DFT results

| crystal | space group | functional | result |
|---|---|---|---|
| MgZnSi2As4 | I-4, #82 | r2SCAN | me* (∥ ab) 0.31 m_e; me* along c 0.63 m_e |
| SrAl2SnS6 | C2/c, #15 | r2SCAN+rVV10 | electron effective mass along [10−1] 0.23 m_e; electron m* at 23° relative to the a–b plane normal 0.43 m_e; electron effective mass along b 0.54 m_e |
| AgN3O4 | Pbca | r2SCAN | me* along c 4.7 m_e; electron effective mass along b 7.6 m_e; me*[100] 7.9 m_e |
| BaTaF7 | P21/c, #14 | r2SCAN | me*[100] 15 m_e |
| SrRuO4 | I41/a, #88 | r2SCAN | me* (∥ ab) 3.4 m_e; me* along c 9.6 m_e |
| Rb2Mg2S3 | C2/m, #12 | r2SCAN+rVV10 | me* at 10° from a 0.31 m_e; electron effective mass along b 0.35 m_e; electron m* at 10° relative to the a–b plane normal 0.36 m_e |
| SeAt | P-1, #2 | r2SCAN+rVV10 | electron effective mass at 7° from [10−1] 0.13 m_e; electron effective mass at 29° from [101] 0.88 m_e; electron effective mass at 3° from the normal to the ac plane 8.0 m_e |
| Y3CmV4O16 | C222 | r2SCAN | me*[100] 0.99 m_e; electron effective mass along b 1.3 m_e; me* along c 1.4 m_e |